Task: estimate the r²SCAN result for CoFe₄Si (space group P4/mmm).
Answer: DOS at the Fermi level 0.52 per eV per atom

Q: What does r2SCAN+rVV10 give for Rb₂S₂SnTe (space group C2/m)?
A: The energy above the convex hull is 5 meV per atom, the cohesive energy of the solid is 3.32 eV atom⁻¹, the ρ is 3.77 g/cm³ and the DFT+SOC formation energy is -1.020 eV atom⁻¹.